We ran DFT-LDA on HfTiN2S [I4mm, no. 107] and found that its unit-cell volume (10 atoms) is 176.4 Å³.
When ordered In0.2Al0.8Sb [I-4, no. 82] is calculated with DFT (PBEsol), the unit-cell volume is 605.6 Å³, the number of atoms in the cell is 20 and the volume per atom is 30.28 Å³.
When KV5Se8 [Cm, no. 8] is calculated with r2SCAN+rVV10, the unit-cell volume is 581.8 Å³ and the number of atoms in the cell is 28.
When YPaO4 [C2/m, no. 12] is calculated with HSEsol, the unit-cell volume is 900.7 Å³ and the number of atoms in the cell is 72.